Computed values

Crystal	Space group	Method	Result
PbB4O7	Pmn21	DFT (r2SCAN)	Bader volume averaged over Pb sites 18.9 Å^3; Bader volume averaged over B sites 1.2 Å^3; Bader volume averaged over O sites 11.3 Å^3
Ti2Bi	I4/mmm	DFT (r2SCAN)	Bader volume averaged over Ti sites 14.7 Å^3; Bader volume averaged over Bi sites 35.3 Å^3
Zr₂Sc₅	C2/c, no. 15	DFT (r2SCAN)	Bader volume averaged over Sc sites 17.2 Å^3; Bader volume averaged over Zr sites 42.2 Å^3
Zn₅Cu₃La₂	P-4m2, no. 115	DFT (r2SCAN)	Bader volume averaged over La sites 22.6 Å^3; Bader volume averaged over Cu sites 16.8 Å^3; Bader volume averaged over Zn sites 17.8 Å^3
VTlFr₂F₆	R-3m, no. 166	r2SCAN+U	Bader volume averaged over Fr sites 38.0 Å^3; Bader volume averaged over Tl sites 26.8 Å^3; Bader volume averaged over V sites 7.7 Å^3; Bader volume averaged over F sites 15.2 Å^3
InAgCa₂	Fm-3m, no. 225	DFT (r2SCAN)	Bader volume averaged over Ca sites 15.3 Å^3; Bader volume averaged over Ag sites 35.0 Å^3; Bader volume averaged over In sites 41.4 Å^3
Ni₂LaCaSb₂	P6₃/mmc, no. 194	DFT (r2SCAN)	Bader volume averaged over Ca sites 14.4 Å^3; Bader volume averaged over La sites 22.6 Å^3; Bader volume averaged over Ni sites 19.2 Å^3; Bader volume averaged over Sb sites 32.1 Å^3
PdCdK₂O₄	P2/m, no. 10	DFT (r2SCAN)	Bader volume averaged over K sites 17.1 Å^3; Bader volume averaged over Cd sites 14.7 Å^3; Bader volume averaged over Pd sites 12.0 Å^3; Bader volume averaged over O sites 12.7 Å^3
Ac₃AsS₅Cl₂	Cc, no. 9	r2SCAN+rVV10	Bader volume averaged over Ac sites 23.9 Å^3; Bader volume averaged over As sites 19.4 Å^3; Bader volume averaged over S sites 28.9 Å^3; Bader volume averaged over Cl sites 31.2 Å^3
GaHg₂CuSe₄	I-4, no. 82	r2SCAN+rVV10	Bader volume averaged over Cu sites 15.2 Å^3; Bader volume averaged over Hg sites 26.4 Å^3; Bader volume averaged over Ga sites 14.9 Å^3; Bader volume averaged over Se sites 29.2 Å^3
Pd₆MnGe	P4/mmm, no. 123	DFT (r2SCAN)	Bader volume averaged over Mn sites 10.9 Å^3; Bader volume averaged over Pd sites 15.7 Å^3; Bader volume averaged over Ge sites 13.4 Å^3
AmK₄O₄	C2/m, no. 12	DFT (r2SCAN)	Bader volume averaged over K sites 20.9 Å^3; Bader volume averaged over Am sites 16.9 Å^3; Bader volume averaged over O sites 17.2 Å^3
LaSrRbBr₆	P-31c, no. 163	r2SCAN+rVV10	Bader volume averaged over Rb sites 29.8 Å^3; Bader volume averaged over Sr sites 19.6 Å^3; Bader volume averaged over La sites 21.8 Å^3; Bader volume averaged over Br sites 46.2 Å^3
HfCdTlF₇	Cmcm, no. 63	DFT (r2SCAN)	Bader volume averaged over Tl sites 30.9 Å^3; Bader volume averaged over Cd sites 13.6 Å^3; Bader volume averaged over Hf sites 9.4 Å^3; Bader volume averaged over F sites 14.9 Å^3
Ba2NiTe4O10Cl2	P-1	r2SCAN+U	Bader volume averaged over Ba sites 24.5 Å^3; Bader volume averaged over Ni sites 9.2 Å^3; Bader volume averaged over Te sites 20.2 Å^3; Bader volume averaged over Cl sites 30.9 Å^3; Bader volume averaged over O sites 15.2 Å^3
MoNaH₂F₈	Cccm, no. 66	r2SCAN+U	Bader volume averaged over Na sites 8.2 Å^3; Bader volume averaged over Mo sites 8.9 Å^3; Bader volume averaged over H sites 1.0 Å^3; Bader volume averaged over F sites 15.7 Å^3
RbCu4Cl7	Pmn21	r2SCAN+U+rVV10	Bader volume averaged over Rb sites 28.5 Å^3; Bader volume averaged over Cu sites 13.2 Å^3; Bader volume averaged over Cl sites 27.6 Å^3
Ga₃MnCa₃Ge₂	P-62m, no. 189	DFT (r2SCAN)	Bader volume averaged over Ca sites 13.8 Å^3; Bader volume averaged over Mn sites 19.0 Å^3; Bader volume averaged over Ga sites 22.7 Å^3; Bader volume averaged over Ge sites 29.1 Å^3
Pd₉Ti₂Te	P4/mmm, no. 123	DFT (r2SCAN)	Bader volume averaged over Ti sites 9.6 Å^3; Bader volume averaged over Pd sites 16.3 Å^3; Bader volume averaged over Te sites 20.2 Å^3
TaErO₄	P2/c, no. 13	DFT (r2SCAN)	Bader volume averaged over Er sites 12.1 Å^3; Bader volume averaged over Ta sites 9.3 Å^3; Bader volume averaged over O sites 12.6 Å^3
CoPrGe₂	Cmcm, no. 63	DFT (r2SCAN)	Bader volume averaged over Pr sites 20.3 Å^3; Bader volume averaged over Co sites 14.3 Å^3; Bader volume averaged over Ge sites 20.4 Å^3
Pd₂SrBaAs₄	Amm2, no. 38	DFT (r2SCAN)	Bader volume averaged over Ba sites 25.4 Å^3; Bader volume averaged over Sr sites 19.4 Å^3; Bader volume averaged over Pd sites 19.9 Å^3; Bader volume averaged over As sites 24.6 Å^3
NaTl2CaCl5	Cmc21	r2SCAN+rVV10	Bader volume averaged over Na sites 9.5 Å^3; Bader volume averaged over Tl sites 30.9 Å^3; Bader volume averaged over Ca sites 13.3 Å^3; Bader volume averaged over Cl sites 33.0 Å^3
VMnSbO₆	Pbcn, no. 60	r2SCAN+U	Bader volume averaged over Mn sites 9.5 Å^3; Bader volume averaged over V sites 6.6 Å^3; Bader volume averaged over Sb sites 8.9 Å^3; Bader volume averaged over O sites 12.4 Å^3